Simulation summary

ZnNiP2S6 (space group Cc) by r2SCAN+rVV10 => formation energy -0.5 eV per atom